First-principles data

Calculations on Ag4TeO5 (space group I4/m) with r²SCAN with spin–orbit coupling (remark: The undoped crystal's own electrons and holes change the coefficient by 10 μV/K or more up to 10¹⁹ per cm³ at 300 K, up to 10²¹ at 600 K and up to 10²¹ at 900 K, and the second set's often at heavier doping and lower temperature too. Those values, of which some even have their sign reversed, hang on the gap, and on giving electrons and holes the same relaxation time. r2SCAN usually makes a gap too narrow. HSE06 gives these bands a gap of 0.86 eV) yield a σ/τ (undoped, 300 K) of 0.25 ×10¹⁸ per Ω m s, a σ/τ (undoped, 600 K) of 2.1 ×10¹⁸ per Ω m s and a σ/τ (undoped, 900 K) of 5.2 ×10¹⁸ per Ω m s.